Simulation summary

Ni3(PO4)2 in R-3m | r2SCAN+U | mean voltage with Li down to 1.5 V 2.77 V | capacity for Li down to 1.5 V 439 mAh/g | change of volume with Li down to 1.5 V 48 % | share of the capacity that fully reducing Ni could supply 100 %